When Co14AgRh (Cm) is calculated with GGA-PBEsol, the unit cell volume (Z = 2) is 353.1 Å³ and the volume per atom is 11.04 Å³. When Cu3Ti2Nb2O12 (Pn-3) is calculated with r2SCAN+U, the unit cell volume is 412.3 Å³ and the number of formula units Z is 2.